Calculated properties

La3Rh2Ge4 (C2/m) by r²SCAN → compression modulus 90 GPa
MnNi5 (Cmmm) by GGA-PBEsol → a-axis resistivity at 300 K 5.0 micro-ohm cm, electrical resistivity along the b axis at 300 K 7.0 micro-ohm cm, ρ_c(300 K) 7.1 micro-ohm cm